Computed values

Crystal	Space group	Functional	Remark	Result
La4Ge4Br	I-4m2	r2SCAN+rVV10	-	unit-cell volume (18 atoms) 501.8 Å³
MgB2ZrO6	R-3	PET-OMat-S (machine-learned potential)	-	unit-cell volume (hexagonal axes) 305.1 Å³; number of atoms in the cell 30
titanium dioxide-II	-	LDA	-	unit-cell volume 118.5 Å³; number of formula units Z 4
ordered SnHf0.5Zr0.5O3	P4/mmm	MACE-MPA-0 (machine-learned potential)	-	unit-cell volume (10 atoms) 144.6 Å³
Pt3Rh intermetallic	Cmmm	PET-OMAD-S (machine-learned potential)	-	unit-cell volume (8 atoms) 116.9 Å³; volume per atom 14.62 Å³
Pt2NiSn	I4/mmm	r2SCAN	-	unit-cell volume (8 atoms) 121.3 Å³
Bi2O2S (bismuth oxysulfide)	Pnnm	r2SCAN	-	unit-cell volume 180.6 Å³; number of formula units Z 2; volume per atom 18.06 Å³
LuPt2BeSi (lutetium platinum beryllium silicide)	P4/nmm	r2SCAN	-	unit-cell volume 157.3 Å³; number of formula units Z 2
half-Heusler TiRhSb	-	optB88-vdW	-	unit-cell volume 234.5 Å³; number of atoms in the cell 12
anti-K2NiF4-type Ca4P2O	-	r2SCAN	-	unit-cell volume 304.6 Å³; number of formula units Z 2
CaLaAuCu intermetallic	P3m1	r2SCAN+SOC	-	unit-cell volume 105.9 Å³; number of formula units Z 1; volume per atom 26.47 Å³
SmMn2Si2 (samarium manganese silicide)	I4/mmm	PBEsol	-	unit-cell volume (Z = 2) 156.4 Å³
Sc2SeS	R-3m	PET-OMat-S (machine-learned potential)	-	unit-cell volume (hexagonal axes) 230.6 Å³; number of formula units Z 3; volume per atom 19.22 Å³
LiTlTi4(PO4)6	R-3	HSE06	-	unit-cell volume (hexagonal axes) 1380 Å³; number of atoms in the cell 108; volume per atom 12.78 Å³
Sc2RuZnC	P4/mmm	r2SCAN	-	unit-cell volume 79.40 Å³; number of formula units Z 1
Ta4Mo3	I4/mmm	r2SCAN	-	unit-cell volume 236.3 Å³; number of formula units Z 2; volume per atom 16.88 Å³
MnFeCoNi intermetallic	I-4m2	PBEsol	doubtful	unit-cell volume (Z = 2) 84.60 Å³
Mg2Pd6Pt	P42/mnm	r2SCAN	-	unit-cell volume 273.2 Å³; number of atoms in the cell 18; volume per atom 15.18 Å³
Si4B2O11	I-4m2	PBE	-	unit-cell volume (34 atoms) 849.3 Å³
FeTi2O2(PO4)2	P21/c	r2SCAN+U	-	unit-cell volume 350.1 Å³; number of formula units Z 2
MgPb2S2Se	I4mm	SCAN	-	unit-cell volume 301.1 Å³; number of formula units Z 2; volume per atom 25.09 Å³
CrCu3Te4 (chromium copper telluride)	P-43m	HISS	-	unit-cell volume 212.8 Å³; number of atoms in the cell 8; volume per atom 26.60 Å³
BiAlO3	Pnma	HSE06	-	unit-cell volume (Z = 4) 215.2 Å³
ordered Mg0.25Zn0.75S0.75Te0.25	R3m	r2SCAN	-	unit-cell volume (hexagonal axes) 539.0 Å³; number of atoms in the cell 24